DFT results

Formula; Symmetry; Method; Remark; K/G; Longitudinal elastic wave velocity (v_l) [km s⁻¹]; Shear sound velocity [km s⁻¹]; Debye velocity [km s⁻¹]; Θ_D [K]; Minimum lattice thermal conductivity [W/(m·K)]
TiMnSi; Pnma; DFT-r2SCAN; metallic, and in good metals electrons carry most of the heat; 1.30; 7.15; 4.40; 4.86; 598; 1.5
rubidium lanthanum tungstate; C2/m; DFT-r2SCAN; -; 2.51; 4.59; 2.34; 2.62; 319; 0.86
Sr2SiSe4; Ama2; r2SCAN+rVV10; -; 1.90; 3.69; 2.05; 2.29; 224; 0.47
Sr5Ge2Sb; I4/mcm; DFT-r2SCAN; -; 1.32; 4.00; 2.46; 2.71; 250; 0.48
Cs6K3GaSb4; P63/mmc; r2SCAN+rVV10; -; 1.75; 2.60; 1.48; 1.65; 141; 0.25
Ca3AuSn2; P4/mmm; DFT-r2SCAN; metallic, and in good metals electrons carry most of the heat; 1.83; 3.75; 2.11; 2.34; 234; 0.50
Sc3Bi2Sb; Immm; r2SCAN+rVV10; metallic, and in good metals electrons carry most of the heat; 1.76; 4.10; 2.33; 2.59; 260; 0.55
La3CoGe; P21/m; DFT-r2SCAN; metallic, and in good metals electrons carry most of the heat; 3.49; 3.05; 1.39; 1.57; 155; 0.36